Calculated properties

crystal & functional & remark & result \\
\hline
orthorhombic inverse perovskite Sr₃SiO(100)/rhombohedral Ga₇Te₁₀(011̄2) interface & r2SCAN+rVV10 & - & work of separation 1.34 J/m²; shortest distance across 2.26 Å \\
orthorhombic Pd₃S(001)/monoclinic LaNbO₄(110) interface & r2SCAN+rVV10 & this method failed a lab check: work of separation & work of separation 1.24 J/m² \\